Simulation summary

| crystal | symmetry | functional | result |
|---|---|---|---|
| SrCo(PO4)2 | R-3, no. 148 | r²SCAN+U | mean Bader basin volume V_Bader of Sr 17.5 Å³; mean Bader basin volume V_Bader of Co 6.5 Å³; mean Bader basin volume V_Bader of P 2.8 Å³; mean Bader basin volume V_Bader of O 13.2 Å³ |
| La5Ru3Al2 | I2_13, no. 199 | r2SCAN | superconducting energy gap 0.34 meV; relative width of the superconducting gap distribution 28 %; London length λL 120 nm; coherence length 98 nm; renormalized Sommerfeld coefficient γ0(1 + λep) 24 mJ/(K² mol of formula units); spin-summed density of states at the Fermi energy 0.61 per eV per atom |
| CaAgIn5 | P4/mmm, no. 123 | r²SCAN+SOC | volume 25.0 Å3/atom |
| Ca2RuAl3 | P63/mmc | r2SCAN | volume-specific absorption cross-section σ_abs/V of a small sphere in H₂O (400–700 nm) 16 μm²/μm³; volume-specific absorption cross-section σ_abs/V of a small sphere in H₂O (700–1350 nm) 5.7 μm²/μm³ |